Within HSE06, MnB (Cmcm) is found to have a total magnetization per formula unit of 2.50 μ_B.
Within PBE+U, Ca<sub>2</sub>FeGe<sub>2</sub>O<sub>7</sub> (P-42<sub>1</sub>m) is found to have a magnetic moment of 0.00 μB per formula unit.
Within PBE, Ca<sub>3</sub>Fe<sub>4</sub>Ga<sub>4</sub> (I-43m) (remark: other calculations of this phase find no net moment) is found to have a magnetic moment per formula unit of 6.50 μB.
Within r2SCAN, HgGa2O4 (Fd-3m) is found to have a magnetic moment of 0.00 μB per formula unit.
Within r2SCAN, ScZrCN (P4/mmm) is found to have a magnetic moment of 0.00 μB/formula unit.
MnAu2In (Pmmm) was studied in HSE06, where its magnetic moment equals 0.00 μB/formula unit.
HoNi₃B₂ (#191) was studied in LDA+U (remark: not the ground state), where its magnetic moment equals 4.12 μB/formula unit.
LaTe<sub>3</sub> (Cmcm) was studied in optB86b-vdW, where its total magnetization equals 0.00 μB per formula unit.